First-principles data

* monoclinic Ta6Zr3BC2 (C2/m): DFT (PBEsol) unit cell volume (Z = 2) 387.5 Å³, volume per atom 16.15 Å³
* tetragonal Mo2ZrN3 (P4/mmm): PET-OMat-S (machine-learned potential) cell volume V (12 atoms) 130.4 Å³, volume per atom 10.87 Å³